Computed values

LaRh3Zn2 in P6/mmm / r²SCAN / conventional cell volume 103.3 Å³ / number of atoms in the cell 6
ZrSiC2 in R3m / GGA-PBEsol / conventional cell volume (hexagonal axes) 157.7 Å³ / number of formula units Z 3
Co₅Ga₄Mn in P4/mmm / r²SCAN / conventional cell volume 116.9 Å³ / number of atoms in the cell 10
InNi₃P₅ in Pmn2₁ / r²SCAN+rVV10 / conventional cell volume 1043 Å³ / number of formula units Z 8
NaO₆SbW in P1 / r²SCAN / conventional cell volume (18 atoms) 218.0 Å³ / volume per atom 12.11 Å³
MgSSe₂Te₃Zn₅ in Pm / PET-OMat-S (machine-learned potential) / conventional cell volume 318.1 Å³ / number of atoms in the cell 12 / volume per atom 26.51 Å³
spinel magnesium scandium sulfide / WC / conventional cell volume (Z = 8) 1198 Å³
FK₂RbTe in P4/mmm / r²SCAN+rVV10 / conventional cell volume 149.7 Å³ / number of formula units Z 1
alpha-PtTi / rVV10 / conventional cell volume 64.16 Å³ / number of atoms in the cell 4
NaOSY in R3̄m / GGA-PBEsol / conventional cell volume (hexagonal axes) 424.6 Å³ / number of formula units Z 6
VMo2W3 in P4/mmm / GGA-PBEsol / conventional cell volume 90.50 Å³ / number of formula units Z 1
C₃Cl₃N₃ in C2/c / SevenNet-0+D3(BJ) (machine-learned potential) / conventional cell volume (Z = 4) 625.6 Å³ / volume per atom 17.38 Å³
Br₂NpO₂ in I4/mmm / r²SCAN+rVV10 / conventional cell volume 257.4 Å³ / number of atoms in the cell 10
ZrTaMo6 in Amm2 / MACE-MPA-0 (machine-learned potential) / conventional cell volume (Z = 2) 266.5 Å³
Ti6CoS2 in P-62m / r²SCAN / conventional cell volume 129.2 Å³ / number of formula units Z 1
AgAlCa₆ in I4/mmm / r²SCAN / conventional cell volume 545.9 Å³ / number of formula units Z 2
LaSe₄Tl in P4/n / r²SCAN / conventional cell volume (12 atoms) 348.1 Å³ / volume per atom 29.01 Å³
HfMg₄O₈Si in C2/m / PET-OMAD-S (machine-learned potential) / conventional cell volume (Z = 2) 299.8 Å³
B₃N₂Sb in P4̄m2 / vdW-DF3-opt1 / conventional cell volume 114.7 Å³ / number of formula units Z 2
N₅Ti₃Zr₂ in R3̄m / PET-MAD-S 1.6 (machine-learned potential) / conventional cell volume (hexagonal axes) 317.4 Å³ / number of formula units Z 3
CaPdZn₄ in F4̄3m / r²SCAN / conventional cell volume 379.9 Å³ / number of formula units Z 4 / volume per atom 15.83 Å³
Ru₇Ti in Fm3̄m / GGA-PBEsol / conventional cell volume (Z = 4) 433.7 Å³
PdSnU in P6/mmm / PET-OMat-S (machine-learned potential) / conventional cell volume (6 atoms) 125.5 Å³ / volume per atom 20.92 Å³
HfSiY in I4/mmm / r²SCAN / conventional cell volume 268.6 Å³ / number of formula units Z 4
aluminum monoxycarbide (Al₂CO) in P4̄m2 / GGA-PBEsol / conventional cell volume 44.54 Å³ / number of atoms in the cell 4
Ru₂S₄Si in Fd3̄m / r²SCAN / conventional cell volume 943.6 Å³ / number of formula units Z 8
Au₄Ti in I4/m / SevenNet-0 (machine-learned potential) / conventional cell volume 174.9 Å³ / number of formula units Z 2
S₄Sc₂Zr in Cmmm / r²SCAN+rVV10 / conventional cell volume (14 atoms) 274.5 Å³
NaO₂V in C2/m / GGA-PBE / conventional cell volume 83.54 Å³ / number of formula units Z 2
GaIn₁₀Sn₄ in I4/m / r²SCAN / conventional cell volume 889.2 Å³ / number of atoms in the cell 30
Fe₄Hf₃Ho₆P in P6₃/mmc / GGA-PBE / conventional cell volume (Z = 2) 583.2 Å³ / volume per atom 20.83 Å³
Pd₆ZnZr in P4/mmm / r²SCAN / conventional cell volume (Z = 1) 122.3 Å³